BaIPZr (R3m) by MACE-MPA-0 (machine-learned potential) => lowest zone-center optical phonon frequency (negative if imaginary) 58.45 cm⁻¹